Crystal & Space group & System & Method & Result \\
\hline
AlPSe3S & P1, #1 & at 300 K & r2SCAN+rVV10 & lattice thermal conductivity (a) 4.1 W/(m K); lattice thermal conductivity (b) 4.0 W/(m K); lattice thermal conductivity (c) 4.7 W/(m K) \\
CuAu4Zn2Al & R-3m, #166 & - & DFT-r2SCAN & volume 15.4 Å³ per atom \\